* SrSn4Ta4O15 (space group P-3m1, trigonal): r²SCAN net moment 0.00 μB/atom
* ReNF (space group P2_1/c, monoclinic): r²SCAN net moment 0.00 μB/atom
* Pb2CdO2Cl2 (space group C2/m, monoclinic): rev-vdW-DF2 volume 21.9 Å³/atom
* TcCoAlSi (space group F-43m): GGA-PBEsol density 7.36 g/cm³, states at Fermi level 0.49 per eV per atom